{"formula": "ZrSe2S", "sg": "P2_1/m, no. 11", "xc": "r2SCAN+rVV10", "elastic constant (C11) [GPa]": 89.9, "elastic constant (C12) [GPa]": 21.9, "elastic constant (C13) [GPa]": 12.5, "elastic constant (C22) [GPa]": 134, "elastic constant (C23) [GPa]": 15.0, "elastic constant (C33) [GPa]": 45.8}
{"formula": "C26H24N2O6", "sg": "P-1, no. 2", "xc": "r2SCAN+rVV10", "elastic constant (C44) [GPa]": 5.0, "elastic constant (C55) [GPa]": 2.6, "elastic constant (C66) [GPa]": 7.5, "elastic constant (C14) [GPa]": 0.3, "elastic constant (C15) [GPa]": 0.5, "elastic constant (C16) [GPa]": -1.4}
{"formula": "ordered Sr0.5Ca0.5RuGe", "sg": "P4mm, no. 99", "xc": "r2SCAN", "elastic constant (C11) [GPa]": 152, "elastic constant (C12) [GPa]": 45.6, "elastic constant (C13) [GPa]": 34.3, "elastic constant (C33) [GPa]": 56.2, "elastic constant (C44) [GPa]": 28.7, "elastic constant (C66) [GPa]": 69.9}
{"formula": "Ca3Y3N5", "sg": "P-1", "xc": "r2SCAN", "elastic constant (C24) [GPa]": -1.5, "elastic constant (C25) [GPa]": -4.4, "elastic constant (C26) [GPa]": 0.6, "elastic constant (C34) [GPa]": 4.9, "elastic constant (C35) [GPa]": 14.9, "elastic constant (C36) [GPa]": -8.1}
{"formula": "Ba3CoN2F", "sg": "P4/mmm, no. 123", "xc": "r2SCAN", "elastic constant (C11) [GPa]": 98.7, "elastic constant (C12) [GPa]": 49.6, "elastic constant (C13) [GPa]": 24.4, "elastic constant (C33) [GPa]": 191, "elastic constant (C44) [GPa]": 18.5, "elastic constant (C66) [GPa]": 43.7}
{"formula": "YSc2Ni2", "sg": "Cmc2_1, no. 36", "xc": "r2SCAN", "elastic constant (C44) [GPa]": 21.7, "elastic constant (C55) [GPa]": 26.8, "elastic constant (C66) [GPa]": 32.1}
{"formula": "LaMg4Zn2", "sg": "P4_2/mnm, no. 136", "xc": "r2SCAN", "remark": "elastically unstable", "elastic constant (C11) [GPa]": 50.4, "elastic constant (C12) [GPa]": 57.3, "elastic constant (C13) [GPa]": 34.4, "elastic constant (C33) [GPa]": 87.0, "elastic constant (C44) [GPa]": 39.4, "elastic constant (C66) [GPa]": 25.2}
{"formula": "MoFeRh2", "sg": "I4/mmm, no. 139", "xc": "r2SCAN", "elastic constant (C11) [GPa]": 327, "elastic constant (C12) [GPa]": 211, "elastic constant (C13) [GPa]": 190, "elastic constant (C33) [GPa]": 409, "elastic constant (C44) [GPa]": 148, "elastic constant (C66) [GPa]": 192}
{"formula": "TaRuB", "sg": "Pmma, no. 51", "xc": "r2SCAN", "elastic constant (C11) [GPa]": 513, "elastic constant (C12) [GPa]": 265, "elastic constant (C13) [GPa]": 155, "elastic constant (C22) [GPa]": 367, "elastic constant (C23) [GPa]": 257, "elastic constant (C33) [GPa]": 543}
{"formula": "CrRu6Al5", "sg": "Cmmm, no. 65", "xc": "r2SCAN", "elastic constant (C11) [GPa]": 407, "elastic constant (C12) [GPa]": 140, "elastic constant (C13) [GPa]": 160, "elastic constant (C22) [GPa]": 404, "elastic constant (C23) [GPa]": 162, "elastic constant (C33) [GPa]": 382}
{"formula": "Hf4Mn2In5", "sg": "P2/m, no. 10", "xc": "r2SCAN", "elastic constant (C44) [GPa]": 72.2, "elastic constant (C55) [GPa]": 44.8, "elastic constant (C66) [GPa]": 71.9, "elastic constant (C15) [GPa]": -19.4, "elastic constant (C25) [GPa]": -1.5, "elastic constant (C35) [GPa]": 6.2}
{"formula": "Hf3C2N", "sg": "Immm, no. 71", "xc": "r2SCAN", "elastic constant (C11) [GPa]": 531, "elastic constant (C12) [GPa]": 111, "elastic constant (C13) [GPa]": 134, "elastic constant (C22) [GPa]": 562, "elastic constant (C23) [GPa]": 111, "elastic constant (C33) [GPa]": 527}
{"formula": "In2SnS4", "sg": "Cmcm, no. 63", "xc": "r2SCAN", "elastic constant (C44) [GPa]": 18.9, "elastic constant (C55) [GPa]": 33.3, "elastic constant (C66) [GPa]": 34.8}
{"formula": "LaAu", "sg": "Pnma, no. 62", "xc": "r2SCAN", "elastic constant (C44) [GPa]": 26.1, "elastic constant (C55) [GPa]": 11.9, "elastic constant (C66) [GPa]": 23.5}
{"formula": "C14H18CuMo4N10O13", "sg": "P-1, no. 2", "xc": "r2SCAN+rVV10", "elastic constant (C11) [GPa]": 67.7, "elastic constant (C12) [GPa]": 33.6, "elastic constant (C13) [GPa]": 14.5, "elastic constant (C22) [GPa]": 60.0, "elastic constant (C23) [GPa]": 12.4, "elastic constant (C33) [GPa]": 58.4}
{"formula": "CdSnSbAs", "sg": "I2_12_12_1, no. 24", "xc": "r2SCAN+rVV10", "elastic constant (C11) [GPa]": 67.3, "elastic constant (C12) [GPa]": 40.5, "elastic constant (C13) [GPa]": 40.5, "elastic constant (C22) [GPa]": 70.9, "elastic constant (C23) [GPa]": 41.4, "elastic constant (C33) [GPa]": 68.3}